Computed values

defect chalcopyrite ZnGa2S4 (space group I-4), Zn vacancy; r2SCAN with HSE06 band edges (remark: further charges may be stable); PL FWHM (300 K, electron capture, initial charge -1): 0.32 eV
orthorhombic GaScSr2O5, Mg at the Sc position (MgSc); r2SCAN with HSE06 band edges (remark: further charges may be stable); PL FWHM (300 K, electron capture, initial charge 0): 0.69 eV
NbBaSbO6 (space group P-31c), Ba monovacancy (VBa); r2SCAN with HSE06 band edges (remark: further charges may be stable); PL FWHM (300 K, electron capture, initial charge -1): 0.77 eV
Sn3Ba2O8 (space group C2/m), Sn-on-Ba antisite defect (SnBa); r2SCAN with HSE06 band edges (remark: further charges may be stable); PL FWHM (300 K, electron capture, initial charge +2): 0.67 eV